YAlS<sub>3</sub> in No. 40 was studied in r2SCAN+rVV10, where its unit-cell volume (20 atoms) equals 506.8 Å³.
PbBiO<sub>2</sub>Br in No. 107 was studied in SCAN, where its unit-cell volume (10 atoms) equals 204.5 Å³ and its volume per atom equals 20.45 Å³.
Within DFT-PBEsol, Hf<sub>2</sub>BeB in No. 38 is found to have a unit-cell volume of 110.4 Å³ and a number of atoms in the cell of 8.
Within PET-MAD-S 1.6+D3(BJ) (machine-learned potential), BiSbTe<sub>3</sub> in No. 11 is found to have a unit-cell volume (Z = 2) of 340.6 Å³.